Computed values

BiY$_{4}$CsTe$_{4}$ in #160 | r2SCAN | B$_{0}$ 44 GPa
MgCd3S2Se2 in R3m | MACE-MPA-0 (machine-learned potential) | lowest zone-centre optic mode frequency (negative when imaginary) 43.03 1/cm
CaTi2O4 in Cmcm, neutral O vacancy, site 4a at 0 0 0, O-rich | r2SCAN+U | net magnetic moment change Δμ 0.0 μ_B
bilayer with WTeS on top of WS$_{2}$ | r2SCAN+rVV10 with HSE06 band edges | conduction band lineup (top layer measured from the bottom layer) -0.569 eV
hexagonal GaHoO$_{3}$ in #185, (21-30) surface | r2SCAN | specific surface energy 1.08 J/m²
ZnIn2SnO6 in R3 | r2SCAN | dominant Raman mode frequency 635 1/cm | area % of the strongest Raman peak 17 | scattering efficiency of the strongest Raman-active phonon 50 ×10⁻⁹ per cm per sr | Raman scattering efficiency integrated over the whole spectrum 300 ×10⁻⁹ per cm per sr | average electronic contribution to the dielectric constant 4.37
MgPt9Zn2 in P4/mmm | r2SCAN | N(E$_{F}$) including spin-orbit coupling 0.95 per eV per atom | cohesive energy per atom with spin-orbit coupling (SOC) 4.67 eV/atom
ZnLa$_{2}$O$_{4}$ in #62 | r2SCAN | Pugh's ratio B/G 2.42 | longitudinal wave velocity 5.10 km/s | shear-wave speed c$_{s}$ 2.63 km/s | mean sound speed 2.95 km/s | Debye temperature 340 K | κ$_{min}$ 0.87 W/(m K)
ordered Zr$_{0.8}$Ti$_{0.2}$Ru in #123 | r2SCAN | ε′(633 nm) 8.5 | imaginary permittivity ε″ at 633 nm 26
Ga$_{2}$RhSc$_{2}$ in #12 | r2SCAN | colour parameter L* 77 | a* value 4 | colour coordinate b* 6 | CIELAB chroma C* 7
MnK$_{2}$H$_{5}$ in #123 | r2SCAN | magnetic moment 0.00 μ_B/atom
InHgTlCl$_{2}$ in #11 | r2SCAN+rVV10 | theoretical electronic band gap 1.25 eV